Calculated properties

Compound  Symmetry  Functional  Result
TlAgNpSe3  Cmcm, No. 63  r2SCAN+rVV10  electron DOS effective mass 6.4 mₑ; N_c at 300 K 4e+20 cm⁻³; energy separation to the next conduction band of the same spin 0.00 eV; hole mass 2.1 mₑ; effective hole mass for density of states calculations 1.8 mₑ; valence-band effective DOS at 300 K 5.9e+19 cm⁻³
BaAgZr2F11  I4_1/a, No. 88  r2SCAN  electron DOS effective mass 23 mₑ; N_c at 300 K 2.7e+21 cm⁻³; energy offset of the second conduction band from the first 0.00 eV; effective hole mass for density of states calculations 30 mₑ; valence-band effective DOS at 300 K 4e+21 cm⁻³; energy separation ΔE to the next valence band 0.00 eV
Na2CaMgBi2  Pmc2_1, No. 26  r2SCAN+rVV10  electron DOS effective mass 0.071 mₑ; N_c at 300 K 4.8e+17 cm⁻³; energy offset of the second conduction band from the first 0.73 eV; hole mass 0.29 mₑ; effective hole mass for density of states calculations 0.54 mₑ; valence-band effective DOS at 300 K 1e+19 cm⁻³
Ca5AlTi3NbSi5O25  P-1, No. 2  r2SCAN  electron DOS effective mass 3.0 mₑ; N_c at 300 K 1.3e+20 cm⁻³; energy offset of the second conduction band from the first 0.02 eV; hole mass 7.1 mₑ; effective hole mass for density of states calculations 7.4 mₑ; valence-band effective DOS at 300 K 5e+20 cm⁻³